compound	space group	method	result
Ba2MnNbO6	I4/mmm	DFT-HSE06	calculated minimum direct energy gap 2.81 eV
Sr2AgAs2	C2/m	r2SCAN+rVV10	interband threshold energy Eib 0.66 eV; percentage of solar radiation absorbed by an opaque slab 63 %; visible transmittance T_vis at a film thickness of 10 nm 31 %; spectral width of the hyperbolic regime 0.00 eV; average imaginary part of the interband relative permittivity (800–2500 nm) 2.1
Sr3Zn3BiAs2H3	R3, #146	DFT-r2SCAN	lowest Γ-point phonon frequency excluding acoustic modes (imaginary reported as negative) 70.35 cm-1
chromium phosphide Cr5P4	I4/m, #87	DFT-r2SCAN	shear elastic modulus 69.4 GPa; modulus of elasticity in tension 153 GPa; Poisson ratio 0.11; volumetric mass density 4.87 g/cc; incompressibility K 65.0 GPa; A^U 0.47
Ba2SbBr	R-3m, #166	AMSET without the carriers' screening of phonons (r2SCAN's bands fitted to HSE06's, with spin-orbit coupling)	μh (AMSET, 900 K) 1 cm²/(V s); (S²σ)_max for hole doping (AMSET, T = 900 K) 1.5 μW/(cm K²); thermoelectric power from AMSET for 10¹⁹ holes/cm³ at 900 K 521 uV/K; figure of merit zT at 900 K and optimal hole doping, using an assumed value of κl 0.13; AMSET hole mobility along the second-best axis at 900 K 1 cm²/(V s); 1/τ_POP (holes, pure crystal, 900 K) 1013.1 per ps
Zr6Os7Al16 intermetallic	Fm-3m, #225	DFT-r2SCAN	zz component of the Zr electric-field-gradient tensor in its principal axis system 10.0 ×10²¹ V/m²; EFG asymmetry (Zr) 0.00; absolute value of eQV_zz/h at the zirconium nucleus 42.6 MHz; highest-frequency Zr NQR line 12.8 MHz
AlB4N4P	R3m, #160	PET-OMat-S (machine-learned potential)	lowest Γ-point phonon frequency excluding acoustic modes (imaginary reported as negative) 153.5 cm-1
C5H8N4O	P21/c	r2SCAN+rVV10	N 2p electron count per atom (filled states) 3.8; centre of gravity of the occupied N 2p states with respect to the top of the valence band -5.01 eV